We ran DFT-r2SCAN on Cs2CoCl4F2 in I4/mmm, #139 (remark: doubtful: the run may have ended in a false, metastable or unconverged electronic or spin state) and found that its volume of the conventional unit cell (18 atoms) is 488.3 Å³ and its volume per atom is 27.13 Å³.
We ran revPBE on 2MC-Sb5O7I (remark: it relaxed far from the starting structure) and found that its volume of the conventional unit cell is 1320 Å³, its number of formula units Z is 4 and its volume per atom is 25.38 Å³.
When Hg4F9 in P-42m, #111 is calculated with DFT-r2SCAN, the volume of the conventional unit cell is 173.8 Å³ and the number of formula units Z is 1.
We ran DFT-PBEsol on Mg2CdAuZn4 in Pm, #6 (remark: doubtful: it relaxed to a cell whose proportions differ from the given one's by over 8%) and found that its volume of the conventional unit cell is 141.9 Å³ and its number of atoms in the cell is 8.
We ran DFT-r2SCAN on Pa4N5Te3 in P4/nmm and found that its volume of the conventional unit cell (Z = 2) is 458.9 Å³ and its volume per atom is 19.12 Å³.
We ran DFT-r2SCAN on CuRh2Te4 in Fd-3m, #227 and found that its volume of the conventional unit cell (Z = 8) is 1341 Å³ and its volume per atom is 23.94 Å³.
When Cs2AgYCl6 in Fm-3m, #225 is calculated with r²SCAN+rVV10, the volume of the conventional unit cell (Z = 4) is 1199 Å³ and the volume per atom is 29.98 Å³.
We ran DFT (LDA) on K2GaYO4 in P2/m and found that its volume of the conventional unit cell (8 atoms) is 107.8 Å³.
When LaMgNi2Ga2 in C2/m, #12 is calculated with PET-OMat-S (machine-learned potential), the volume of the conventional unit cell (12 atoms) is 219.4 Å³.
When Ba3Sr3S2Se4 in Cm, #8 is calculated with MACE-MPA-0+D3(BJ) (machine-learned potential), the volume of the conventional unit cell (Z = 2) is 769.6 Å³ and the volume per atom is 32.07 Å³.
When Sb2Se2Te in R3m, #160 is calculated with optB88-vdW, the volume of the conventional unit cell (hexagonal axes) is 456.2 Å³ and the number of atoms in the cell is 15.
When CaPaNb2O8 in I-4 is calculated with DFT-r2SCAN, the volume of the conventional unit cell (Z = 2) is 309.4 Å³.
When NaBe4VO7 in P63mc, #186 is calculated with PBE+U, the volume of the conventional unit cell is 220.5 Å³ and the number of formula units Z is 2.
When CaAg2Al3 in P6/mmm, #191 is calculated with DFT-r2SCAN, the volume of the conventional unit cell (Z = 1) is 115.1 Å³.
We ran HSEsol on Ti2Ni4AlGa in P4/mmm, #123 (remark: doubtful: it relaxed to a cell whose proportions differ from the given one's by over 8%) and found that its volume of the conventional unit cell is 97.77 Å³ and its number of formula units Z is 1.
When rutile titania in P42/mnm, #136 is calculated with DFT-r2SCAN, the volume of the conventional unit cell is 62.70 Å³ and the number of atoms in the cell is 6.
We ran r²SCAN+rVV10 on MoRuSi in F-43m, #216 and found that its volume of the conventional unit cell (12 atoms) is 191.9 Å³ and its volume per atom is 15.99 Å³.
When K2AuPCl6 in Fm-3m is calculated with DFT-r2SCAN, the volume of the conventional unit cell is 1027 Å³ and the number of formula units Z is 4.
We ran DFT-r2SCAN on Mn4FeGa3 in P4/mmm, #123 and found that its volume of the conventional unit cell (Z = 1) is 108.1 Å³.
When Ru2VO7 in P21/c, #14 is calculated with r²SCAN+rVV10, the volume of the conventional unit cell (Z = 4) is 414.0 Å³ and the volume per atom is 10.35 Å³.
We ran DFT-r2SCAN on Ag2In in R3m, #160 and found that its volume of the conventional unit cell (hexagonal axes, 9 atoms) is 174.4 Å³.
We ran SevenNet-0+D3(BJ) (machine-learned potential) on PAsO4 in Pnma, #62 and found that its volume of the conventional unit cell is 311.0 Å³, its number of atoms in the cell is 24 and its volume per atom is 12.96 Å³.
When K2MgCrF6 in I4/mmm, #139 is calculated with DFT-PBE, the volume of the conventional unit cell is 287.8 Å³ and the number of atoms in the cell is 20.
We ran DFT-PBEsol on rhombohedral double perovskite Ba2BiTaO6 and found that its volume of the conventional unit cell (hexagonal axes, 30 atoms) is 466.3 Å³ and its volume per atom is 15.54 Å³.